[r²SCAN+rVV10] monoclinic CoPt₃Sn₂Se₁₂ (space group P2/m): volume of the conventional unit cell (18 atoms) = 397.6 Å³
[r²SCAN+rVV10] orthorhombic Be₆PdPtTe₈ (space group Pmm2): volume of the conventional unit cell = 373.6 Å³, number of formula units Z = 1
[PET-OMat-S+D3(BJ) (machine-learned potential)] anatase TiO₂ (space group I4₁/amd): volume of the conventional unit cell = 137.9 Å³, number of atoms in the cell = 12
[r²SCAN] tetragonal ordered Na₀.₄Li₁.₆O (space group I4/mmm): volume of the conventional unit cell = 261.9 Å³, number of atoms in the cell = 30